Computed values

Rb2Ni3O4 (#166) | r2SCAN | density 4.85 g/cm³ | energy above competing phases -3 meV/atom | cohesive energy 4.23 eV/atom